First-principles data

Calculations on La2MgNi2 [Cmmm] with DFT-r2SCAN yield a nearest-neighbour spacing d(Ni–Ni) of 2.48 Å, a nearest-neighbour bond length d(La–Ni) of 2.94 Å and a nearest-neighbour bond length d(Mg–Ni) of 3.06 Å. Calculations on Hf4Pd3Pt [Pm] with DFT-r2SCAN yield a nearest-neighbour bond length d(Hf–Pd) of 2.74 Å and a nearest-neighbour bond length d(Hf–Pt) of 2.75 Å. Calculations on Cs3Er2I9 [P63/mmc] with r2SCAN+rVV10 yield a nearest-neighbour bond length d(Er–I) of 2.89 Å and a nearest-neighbour bond length d(Cs–I) of 4.08 Å. With r2SCAN+rVV10, we obtain for Sr3LaSe4 [Cmmm] a nearest-neighbour bond length d(La–Se) of 3.06 Å and a nearest-neighbour bond length d(Sr–Se) of 3.09 Å. Calculations on Rb3ZnNi2F9 [P-3m1] with r2SCAN+U yield a nearest-neighbour bond length d(Ni–F) of 2.04 Å, a nearest-neighbour bond length d(Zn–F) of 2.05 Å and a nearest-neighbour bond length d(Rb–F) of 2.88 Å. With r2SCAN+rVV10, we obtain for C18H34N4NiO14 [P-1] a nearest-neighbour bond length d(H–O) of 0.98 Å, a nearest-neighbour bond length d(N–H) of 1.03 Å, a nearest-neighbour bond length d(H–C) of 1.08 Å, a nearest-neighbour bond length d(C–O) of 1.26 Å, a nearest-neighbour bond length d(N–C) of 1.33 Å and a nearest-neighbour spacing d(C–C) of 1.36 Å. Calculations on Sc3BiP2 [P63/mmc] with DFT-r2SCAN yield a nearest-neighbour bond length d(Sc–P) of 2.61 Å and a nearest-neighbour bond length d(Sc–Bi) of 3.04 Å. Calculations on Sr3Pt3Zn [Cmcm] with DFT-r2SCAN yield a nearest-neighbour bond length d(Pt–Zn) of 2.61 Å, a nearest-neighbour spacing d(Pt–Pt) of 2.75 Å and a nearest-neighbour bond length d(Sr–Pt) of 3.06 Å.